Calculated properties

r2SCAN predicts that LaGdO2 (space group R-3m) has an unscreened Drude plasma frequency ħω_p of 3.41 eV, a lowest plasmon energy ħω_pl of 14.10 eV, a −Re(ε)/Im(ε) at a wavelength of 633 nm of 1.3, a percentage of solar radiation absorbed by an opaque slab of 34 %, a luminous transmittance of a 10 nm thick film of 57 % and a mean ε2 over 800–2500 nm (interband only, no Drude term) of 37.
r2SCAN predicts that U3Si2C2 (space group I4/mmm) has a maximum local moment m_max of 2.16 Bohr magnetons, a volume magnetization μ_0M of 0.14 T, an abs((N_↑ − N_↓)/(N_↑ + N_↓)) at E_F of 57 % and a min(E_non-FM) − E_FM of -49 meV per magnetic atom.
PBEsol+SOC predicts that HfFeAs (space group P-62m, No. 189) (remark: not the ground state) has a total magnetic moment per atom of 0.35 μ_B/atom.
r2SCAN predicts that ordered Mg0.5Cd0.5GeP2 (space group I-4, No. 82) has a volume of 22.2 Å^3/atom.
r2SCAN+U predicts that synchysite CaCe(CO3)2F has an O 2p orbital occupancy per atom of 4.8, an occupied O 2p band center relative to the valence band maximum of -5.14 eV, a F 2p orbital occupancy per atom of 5.5 and an occupied F 2p band center relative to the valence band maximum of -5.87 eV.
PET-MAD-S 1.6 (machine-learned potential) gives ordered ZrCuGe0.5Si0.5Sb (space group P-4m2, No. 115) a formation energy per atom of -0.46 eV per atom.
r2SCAN predicts that La3Ir3Zn2 (space group Cmcm, No. 63) has a mean ε2 over 800–2500 nm (interband only, no Drude term) of 42.
r2SCAN gives AgBSi4N4 (space group P-43m) a softest optical mode frequency at q = 0 (negative if unstable) of -47.49 1/cm.
r2SCAN gives BaCdOTe (space group P63mc, No. 186) a CBM effective mass of 0.21 m_0.
r2SCAN predicts that Ba3Mn2O3S4 (space group P63, No. 173) has a theoretical E_gap of 0.00 eV.
r2SCAN with HSE06 band edges predicts that the HfPd3/ZnSe (001) interface (remark: this method failed its lab check) has a Schottky barrier height for electrons of 0.89 eV and a Schottky barrier height for holes of 1.40 eV.
r2SCAN predicts that NbAuAl (space group P63/mmc, No. 194) has a volume of 16.7 Å^3/atom.